Task: estimate the r2SCAN meta-GGA result for RuGa2 [Fddd].
Answer: unit cell volume 336.2 Å³, number of atoms in the cell 24 and volume per atom 14.01 Å³

Task: estimate the r2SCAN meta-GGA result for Li2YBiTe4 [P2/m, monoclinic].
Answer: unit cell volume (Z = 1) 236.3 Å³

Q: What does MACE-MPA-0 (machine-learned potential) give for SiO2 (silicon(IV) oxide) [I-4, tetragonal] (remark: doubtful)?
A: The unit cell volume (24 atoms) is 397.2 Å³.

Task: estimate the r2SCAN+rVV10 result for SiC2N2O6F6 [P-3m1, trigonal].
Answer: unit cell volume 297.3 Å³, number of atoms in the cell 17 and volume per atom 17.49 Å³